DFT results

MgIrGa (No. 24) by r²SCAN -> absolute value of the nuclear quadrupole coupling constant of gallium 46.8 MHz, highest NQR transition frequency for Ga 25.8 MHz
Ti2CrRh (P4/mmm), (001) surface, ending in Ti over Cr and, on the other side, ending in Rh over Ti by r²SCAN -> average surface energy of the two slab faces 2.37 J/m², mean direction-averaged surface stress (tensile positive) 0.6 N/m